Crystal  Space group  Functional  Result
titanium chromium silicide (TiCrSi₂)  P4/mmm, no. 123  r2SCAN  unit-cell volume 53.04 Å³; number of atoms in the cell 4; volume per atom 13.26 Å³
monoclinic lithium metaborate  -  HSEsol  unit-cell volume (Z = 4) 145.3 Å³
PdF4  I41md  BLYP  unit-cell volume (20 atoms) 265.4 Å³
magnesium nickel oxide (MgNiO₂)  R-3m, no. 166  PBEsol  unit-cell volume (hexagonal axes, 12 atoms) 109.3 Å³; volume per atom 9.109 Å³
C15 CaPd₂  Fd-3m, no. 227  PET-OMat-S (machine-learned potential)  unit-cell volume (Z = 8) 463.6 Å³
zinc-blende GaP  F-43m  HSEsol  unit-cell volume 159.5 Å³; number of formula units Z 4
tantalum phosphide (TaP)  P-6m2, no. 187  PBE  unit-cell volume 31.86 Å³; number of formula units Z 1
Ca3Ga2O6  I4/mmm  PBEsol  unit-cell volume (Z = 2) 267.4 Å³; volume per atom 12.16 Å³
zirconium tantalum carbide (ZrTa₃C₄)  I4/mmm, no. 139  r2SCAN  unit-cell volume 184.2 Å³; number of formula units Z 2
lanthanum scandium carbide (LaScC₂)  Pbam, no. 55  r2SCAN+rVV10  unit-cell volume (Z = 4) 265.6 Å³
AlPS₂Se₂  P1, no. 1  PET-OMAD-S (machine-learned potential)  unit-cell volume 142.8 Å³; number of atoms in the cell 6
Ag2HgGeS2TeSe  P1  HSE06  unit-cell volume (8 atoms) 209.0 Å³
Ni-Cu-In compound Ni₂CuIn  P4/mmm, no. 123  LDA  unit-cell volume 49.48 Å³; number of atoms in the cell 4
KLiBi2O6  R3m  PBE  unit-cell volume (hexagonal axes) 478.1 Å³; number of formula units Z 3
La-Ni-Rh compound La₈Ni₂Rh  C2/m, no. 12  r2SCAN  unit-cell volume 693.7 Å³; number of formula units Z 2
tungsten (W)  -  SevenNet-0 (machine-learned potential)  unit-cell volume (2 atoms) 32.46 Å³; volume per atom 16.23 Å³